Computed values

| compound | symmetry | system | theory | remark | result |
|---|---|---|---|---|---|
| CdSO4·H2O | P2_1/c | - | DFT (r2SCAN) | - | specific heat cv at 298 K 0.572 J g⁻¹ K⁻¹ |
| ilmenite-type lithium metaniobate | R-3 | uniaxial [1-100] strain of +0.75% | PBEsol+DMFT | - | largest long-lived d-shell local moment in the paramagnetic state 0.039 Bohr magnetons; largest instantaneous d-shell moment m_inst 1.365 Bohr magnetons |
| Tl4CdV5O15Cl | P4 | - | DFT (r2SCAN) | - | average Bader volume of Tl 30.2 Å³; average Bader volume of Cd 15.0 Å³; average Bader volume of V 7.7 Å³; average Bader volume of O 17.0 Å³; average Bader volume of Cl 28.2 Å³ |
| Li4Co3Ti3Sn2O16 | Cm | - | r²SCAN+U | - | NN Li–O separation 1.78 angstrom; NN Co–O separation 1.93 angstrom; NN Ti–O separation 1.93 angstrom; NN Sn–O separation 2.01 angstrom |
| BaYAgS3 | P2_1/m | - | r²SCAN+rVV10 | - | electron band mass 0.50 m₀ |
| MnAlTeO6 | C2/c | - | r²SCAN+U | - | effective valence band density of states (300 K) 6.5e+19 per cm³; E(VB) − E(VB−1) in the spin channel of the valence-band maximum 0.17 eV; splitting between the highest spin-up and highest spin-down valence states 0.34 eV |
| Ge8Te7Se | R3m | - | r²SCAN+rVV10 | without LO-TO splitting | highest phonon wavenumber at q = 0 (without LO–TO splitting) 191 cm⁻¹ |
| SrCa2(TeO3)3 | P2_1 | - | DFT (r2SCAN) | - | highest linear electro-optical (Pockels) coefficient 3.24 pm/V; maximum electro-optic figure of merit n³r 19.2 pm/V; maximum n³r/ε with ε along the applied field 1.88 pm/V |
| RbNa2SnF8 | P2/m | - | DFT (r2SCAN) | - | average volume per atom 16 Å³ per atom |
| MgCdZnS3 | Cm | - | DFT-LDA | - | theoretical electronic band gap 1.8 eV |
| amorphous Ge10Sb5Se66Te19 | - | - | r²SCAN with HSE06's shift | a learned potential made the glass; this method failed a lab check: Tauc gap, between like materials | theoretical Tauc gap energy ET 1.020 eV |
| ScFe3Si2 | P6/mmm | - | DFT (r2SCAN) | - | Im ε_inter at ħω = 0.5 eV 46; Im ε_inter at ħω = 0.75 eV 53; Im ε_inter at ħω = 1 eV 56; Im ε_inter at ħω = 1.25 eV 38; Im ε_inter at ħω = 1.5 eV 32; Im ε_inter at ħω = 2 eV 21 |
| SrMnSbF | P4/nmm | neutral Sr vacancy, Sr-rich | DFT (r2SCAN) | - | formation energy before relaxation 5.55 eV; change in net magnetic moment 0.0 Bohr magnetons |
| Sc2ZrAu3 | P2/m | - | DFT (r2SCAN) | - | Zr spin moment magnitude (with SOC) 0.40 Bohr magnetons; net spin moment with SOC 0.80 μB per formula unit |
| Ti3W2Al | P4/mmm | - | BEEF-vdW | - | average volume per atom 16 Å³ per atom |
| LaMg7Al5 | Imm2 | - | DFT (r2SCAN) | - | PDOS(EF) of lanthanum 5d orbitals per eV per atom of La 0.78; PDOS(EF) of lanthanum 4f orbitals per eV per atom of La 0.17; PDOS(EF) of aluminum 3p orbitals per eV per atom of Al 0.37 |
| La3PAs2 | Immm | - | DFT (r2SCAN) | - | cell parameter a 4.350 angstrom; cell parameter along the b axis 6.156 angstrom; unit-cell parameter c 13.05 angstrom; D_calc 5.677 g cm⁻³; nearest-neighbor distance averaged over all atoms 3.062 angstrom; minimum interatomic distance 3.045 angstrom |
| AgZn3Ga | Cmcm | - | DFT (r2SCAN) | - | NN Zn–Ga separation 2.60 angstrom; NN Ag–Ga separation 2.65 angstrom; shortest Zn–Zn bond length 2.65 angstrom |
| CrCo2Zn2 | I4/mmm | neutral Cr-on-Zn antisite (Cr_Zn), 25-atom supercell | DFT (r2SCAN) | doubtful | spin polarization P close to the Fermi level 25.93 %; largest local magnetic moment (spin contribution) 3.224 Bohr magnetons |
| CoTi6N3 | P2_1/m | - | DFT (r2SCAN) | - | PDOS(EF) of cobalt 3d orbitals per eV per atom of Co 0.54; PDOS(EF) of titanium 3d orbitals per eV per atom of Ti 0.64; PDOS(EF) of nitrogen 2p orbitals per eV per atom of N 0.052 |
| MgInGaO4 | R3m | - | hybrid DFT (HSE06) | - | theoretical electronic band gap 3.8 eV |
| MnCr2Se4 | C2/m | - | DFT (r2SCAN) | without LO-TO splitting | highest phonon wavenumber at q = 0 (without LO–TO splitting) 281 cm⁻¹ |
| KRuRhAs2 | I-4m2 | - | DFT (r2SCAN) | - | magnitude of the As quadrupole coupling constant 46.0 MHz; highest As NQR frequency 26.4 MHz |
| Ba3GdLuS6 | R-3c | - | r²SCAN+rVV10 shifted to the HSE06 gap | - | n∞ 2.30; optical permittivity ε_opt 5.29; refractive index at a wavelength of 589 nm 2.42; Δn (long-wavelength limit) 0.106; optical anisotropy Δn (589 nm) 0.159; Abbe coefficient 13 |
| Si0.71875Ge0.1875Sn0.09375/SiGe (Ge content 28.125%) heterojunction (substrate: Si0.71875Ge0.28125(001)) | - | - | HSE06 with spin–orbit coupling | - | Ec(second layer) - Ec(first layer) 0.0151 eV; Ev(first layer) - Ev(second layer) 0.270 eV; theoretical energy gap of the first layer 0.726 eV; theoretical energy gap of the second layer 1.01 eV |
| Sn4Bi2Sb | R-3m | - | r²SCAN+rVV10 | - | PDOS(EF) of tin 5s orbitals per eV per atom of Sn 0.094; PDOS(EF) of tin 5p orbitals per eV per atom of Sn 0.25; PDOS(EF) of bismuth 6s orbitals per eV per atom of Bi 0.025; PDOS(EF) of bismuth 6p orbitals per eV per atom of Bi 0.40; PDOS(EF) of antimony 5s orbitals per eV per atom of Sb 0.024; PDOS(EF) of antimony 5p orbitals per eV per atom of Sb 0.32 |
| dysprosium(III) oxide (Dy2O3) | Ia-3 | Mg incorporated on the Dy sublattice (Mg_Dy), under growth conditions most conducive to the defect, on the 8a site at (0, 0, 0) | r²SCAN with HSE06 band edges | further charges may be stable | formation energy in the +1 charge state with the Fermi level at the valence band maximum 1.85 eV; formation energy in the 0 charge state with the Fermi level at the valence band maximum 2.29 eV; formation energy in the -1 charge state with the Fermi level at the valence band maximum 3.44 eV |
| NaNdFeWO6 | P2_1 | - | hybrid DFT (HSE06) | 4f levels left out | theoretical smallest direct band-gap energy Eg,dir 1.80 eV; theoretical band gap in the presence of spin-orbit coupling 1.74 eV |
| LaZrTe3 | C2/m | neutral vacancy on the Zr sublattice (V_Zr), 30-atom supercell | DFT (r2SCAN) | - | DOS within ~0.4 eV of EF 0.390 states/eV per atom |
| GaOF | P41212 | at 300 K | DFT (r2SCAN) | - | frequency at 50% cumulative lattice thermal conductivity 72 cm⁻¹; frequency at 90% cumulative lattice thermal conductivity 197 cm⁻¹ |
| La2Pd2O5(111) covered by WP2(021) | - | - | r²SCAN+rVV10 | - | d_min (film–substrate) 1.56 angstrom; potential step due to the interface dipole 0.51 eV |
| SrBi2O4 | C2/m | (6 0 -1) slab, outermost layer Bi, subsurface O (out of 4 O), a half-occupied layer of O, Bi, Sr, Bi, a half-occupied layer of O, 3 O (out of 4 O), Bi and Sr | r²SCAN+rVV10 | - | outward shift δz of outer Bi atoms with respect to mid-slab 0.11 angstrom |